DFT results

Within r²SCAN+U, orthorhombic Ba₂Nd₂Fe₄O₁₁ [Cmmm] is found to have a total mag. moment w/o 4f contribution of 0.00 μB per formula unit.

Within r²SCAN, double perovskite Ba₂TmRuO₆ is found to have a total mag. moment w/o 4f contribution of 0.00 μB per formula unit.

hexagonal Pr₂CBr [P6₃/mmc] was studied in r²SCAN, where its total mag. moment w/o 4f contribution equals 0.00 μB per formula unit.

orthorhombic Sm₂USe₅ [Pnma] was studied in r²SCAN+rVV10, where its total mag. moment w/o 4f contribution equals 0.00 μB per formula unit.

Within r²SCAN, tetragonal ErZrSb [I4/mmm] is found to have a total mag. moment w/o 4f contribution of 0.21 μB per formula unit, a magnetic polarization J with 4f moments omitted of 0.033 T and a Fermi-level spin polarization in percent (4f moments excluded) of -16.

Dy3CoAlS7 [P63] was studied in r²SCAN, where its total mag. moment w/o 4f contribution equals 0.00 μB per formula unit.